Calculated properties

With DFT (r2SCAN), we obtain for PdTiZr (P4/nmm, #129) a cell volume of 108.0 Å³ and a number of atoms in the cell of 6.